First-principles data

| Crystal | Symmetry | Method | Unit cell volume (32 atoms) [Å³] |
|---|---|---|---|
| CrVO(PO4) | C2/c | r2SCAN+U | 351.7 |